r2SCAN+U predicts that Mn3Al2O8 (C2/m) has a cell volume V (Z = 2) of 266.0 Å³ and a volume per atom of 10.23 Å³.
PBEsol gives WNi2Al (Fm-3m) a cell volume V (Z = 4) of 200.6 Å³ and a volume per atom of 12.54 Å³.